Calculated properties

Q: What does r²SCAN+rVV10 give for Ac5 Sb1 Se4 in R-3m, no. 166?
A: The calculated band gap once filled with F is 0.00 eV.